Calculated properties

Q: What does r2SCAN + SOC give for holes in ordered Sr0.5Ca0.5Te0.5Se0.5 (R3m)?
A: The peak relaxation-time-normalized power factor at 300 K with S at least 100 μV K⁻¹ in absolute value is 2.7 ×10¹⁰ W/(m K² s) and the peak relaxation-time-normalized power factor at 600 K with S at least 100 μV K⁻¹ in absolute value is 12 ×10¹⁰ W/(m K² s).

Q: What does HSE06 + SOC give for holes in platinum sesquisulfide (Pt2S3) (R-3m)?
A: The highest power factor normalised by the relaxation time at 300 K is 0.52 ×10¹⁰ W/(m K² s), the highest power factor normalised by the relaxation time at 600 K is 2.0 ×10¹⁰ W/(m K² s) and the highest power factor normalised by the relaxation time at 900 K is 4.3 ×10¹⁰ W/(m K² s).